First-principles data

BaLuTe2 (R-3m) by DFT-LDA => unit cell volume (hexagonal axes, Z = 3) 381.4 Å³, volume per atom 31.79 Å³